Task: estimate the DFT (r2SCAN) result for monoclinic Cd₂SeSn₂Te₃ [Pm, monoclinic].
Answer: V/N 34.0 Å³ per atom